ZrCuSiAs(102) surface (P4/nmm, #129); r2SCAN+rVV10; work function: 4.24 eV
Li₂AuIn (F4̄3m, #216); HSE06 with spin–orbit coupling; intrinsic carrier concentration at 300 K: 1.1e+22 cm⁻³; intrinsic carrier concentration at 600 K: 1.1e+22 cm⁻³; intrinsic carrier concentration at 900 K: 1.1e+22 cm⁻³
IrCo₂Ni₈ (C2/m, #12); PET-OMat-S (machine-learned potential); mean atomic volume: 11.2 A^3/atom
spinel cobalt ferrite; r2SCAN+U; energy above hull (E_hull): 11 meV atom⁻¹; calculated density: 5.16 g cm⁻³; vs observed: density = 5.27 g/cm³ (spinel, X-ray density)
Rb2UO4 (I4/mmm); DD-RSH-CAM; calculated direct band gap: 6.269 eV
GaTiSbO₆ (P4₂nm, #102), conduction-band electrons; r2SCAN with spin–orbit coupling; Seebeck coefficient α for a doping density of 1e+18/cm³ at 300 K: -522 uV/K; Seebeck coefficient α for a doping density of 1e+19/cm³ at 300 K: -326 uV/K; Seebeck coefficient α for a doping density of 1e+20/cm³ at 300 K: -148 uV/K; Seebeck coefficient α for a doping density of 1e+21/cm³ at 300 K: -46 uV/K
Li2ZrTeO6 (R3); r2SCAN meta-GGA; r2SCAN high-frequency relative permittivity: 3.97
Y₂MnPt₇P₃ (I4̄m2, #119); r2SCAN meta-GGA; shortest Pt–P distance: 2.31 Å; shortest Mn–Pt distance: 2.83 Å; nearest-neighbour Pt–Pt distance: 2.83 Å; shortest Y–P distance: 3.03 Å
HfZr₂NbO₈ (I4/mmm, #139); MACE-MPA-0 (machine-learned potential); mean atomic volume: 11.1 A^3/atom
PbBe₃TeSSe₂ (Cm, #8); WC; effective mass of electrons: 0.37 mₑ
Mo3GaSe3 (P63/m), Zn substituting for Ga, 1 in 4; HSE06 hybrid DFT (remark: doubtful: it includes the strain energy of another functional's geometry); energy of substitution: 0.78 eV
Y₆PtSe₂S₃(001) surface (C2/m, #12), Y-terminated, with S beneath and, on the other side, Se-terminated, with Y beneath; r2SCAN meta-GGA; mean specific surface energy: 1.04 J/m2; average isotropic surface stress (positive = tensile): 0.0 N/m